DFT-PBEsol predicts that hexagonal strontium copper antimonide SrCuSb (P6_3/mmc, hexagonal) (compare: mixture) has a V_0 (PBEsol) of 25.17 Å3/atom and an E_f (PBEsol) of -0.709 eV atom⁻¹.
DFT-PBEsol gives tetragonal cesium rubidium aluminum fluoride Cs2Rb2Al5F19 (P4/mmm, tetragonal) (compare: mixture) a V_0 (PBEsol) of 14.28 Å3/atom and an E_f (PBEsol) of -3.355 eV atom⁻¹.
DFT-PBEsol predicts that tetragonal cesium palladium bromide Cs2PdBr5 (I4/mmm, tetragonal) (compare: elements) has a V_0 (PBEsol) of 36.38 Å3/atom and an E_f (PBEsol) of -1.123 eV atom⁻¹.
DFT-PBEsol predicts that tetragonal intermetallic NaMg2Pd2Pt (P4/mmm, tetragonal) (compare: mixture) has a V_0 (PBEsol) of 16.31 Å3/atom and an E_f (PBEsol) of -0.505 eV atom⁻¹.
DFT-PBEsol gives BaCu (P63/mmc) (compare: mixture) a V_0 (PBEsol) of 33.46 Å3/atom and an E_f (PBEsol) of -0.035 eV atom⁻¹.